Simulation summary

Task: estimate the r2SCAN+U result for orthorhombic MnPO4 (space group #62).
Answer: EFG Vzz (Mn) 1.97 ×10²¹ V/m², asymmetry parameter η of the Mn EFG tensor 0.96, magnitude of CQ(Mn) 15.7 MHz, max. NQR freq. (Mn) 4.19 MHz, EFG Vzz (P) -0.79 ×10²¹ V/m² and asymmetry parameter η of the P EFG tensor 0.02

Task: estimate the HSE06 + spin-orbit coupling result for orthorhombic HfSnS3 (space group #62).
Answer: 900 K thermoelectric power (TEP) without doping -181 μV/K

Q: What does DFT (r2SCAN) give for orthorhombic BaMgF4 (space group #36)?
A: The ⟨V_Bader⟩(Ba) is 23.2 Å^3, the ⟨V_Bader⟩(Mg) is 4.5 Å^3 and the ⟨V_Bader⟩(F) is 14.8 Å^3.

Q: What does revTPSS give for MnP-type IrSi (space group Pnma)?
A: The density is 13.21 g/cm³ and the D(EF) is 0.38 per eV per atom.
In experiments on IrSi (Pnma), the density is 13.065 g/cm³ (X-ray).

Task: estimate the DFT (r2SCAN) result for tetragonal Pd8Sn2As (space group #123).
Answer: n(Pd 4d) per atom summed over filled states 9.3, centroid of the occupied Pd 4d PDOS (EF = 0) -3.27 eV, n(Sn 5s) per atom summed over filled states 1.4, centroid of the occupied Sn 5s PDOS (EF = 0) -7.99 eV, n(Sn 5p) per atom summed over filled states 2.5 and centroid of the occupied Sn 5p PDOS (EF = 0) -4.46 eV

Task: estimate the DFT (PBEsol) result for InHCl (space group I4/mmm) (at 6 GPa).
Answer: lowest zone-centre optic mode frequency (negative when imaginary) 41.58 cm^-1

Q: What does r2SCAN+rVV10 give for cubic Sr3ZnO (space group #221)?
A: The plasma frequency ωp is 2.83 eV, the Fermi-surface rms average of vF is 3.27 ×10⁵ m/s and the ρ·λ is 23.9 ×10⁻¹⁶ Ω m².

Task: estimate the ensemble Monte Carlo (on r2SCAN's valleys corrected by HSE06) result for orthorhombic ordered Mg0.5Zn0.5S (space group #33) (bands: hse06, direction: fastest, kelvin: 300, field: 100, length: 50).
Answer: electron peak velocity v_peak 1.82 10⁷ cm/s, E-field to attain 90% of max. electron velocity 86 kV/cm, electric field at peak electron drift velocity 110 kV/cm, electron velocity roll-off from the peak field Ep to 2E_p 38 %, drift velocity of electrons in an electric field of 100 kV/cm 1.78 10⁷ cm/s and average energy per electron in an electric field of 100 kV/cm 0.207 eV

Task: estimate the DFT (r2SCAN) result for tetragonal Rb2IrBr2F4 (space group #139).
Answer: E_hull 30 meV atom⁻¹, cohesion energy 3.61 eV atom⁻¹, density 4.86 g/cm³ and formation energy E_f calculated with spin–orbit coupling (SOC) -1.982 eV atom⁻¹

Task: estimate the DFT (r2SCAN) result for Y2InSi2 (space group Pbam).
Answer: plasma frequency ωp 2.97 eV, Fermi-surface rms average of vF 4.97 ×10⁵ m/s, ρ·λ 28.8 ×10⁻¹⁶ Ω m², plasma frequency along the direction where it is lowest 2.74 eV, maximum plasma frequency 3.28 eV and figure of merit ρλ along the optimal transport axis 21.5 ×10⁻¹⁶ Ω m²

Q: What does HSE06 + spin-orbit coupling give for holes in Ca2ZnF6 (space group P21/c) (remark: The holes are so heavy that they may hop rather than move in bands, which the calculation assumes)?
A: The maximum power factor divided by relaxation time at 300 K is 4.0 ×10¹⁰ W/(m K² s), the maximum power factor divided by relaxation time at 600 K is 2.9 ×10¹⁰ W/(m K² s) and the maximum power factor divided by relaxation time at 900 K is 2.9 ×10¹⁰ W/(m K² s).

Q: What does DFT (r2SCAN) give for monoclinic Zn3(AsO4)2 (space group #14)?
A: The E_hull is 6 meV atom⁻¹, the cohesion energy is 4.05 eV atom⁻¹ and the density is 4.58 g/cm³.
In experiments on Zn3(AsO4)2 (phase not stated), the density is 4.913 g/cm³ (288 K).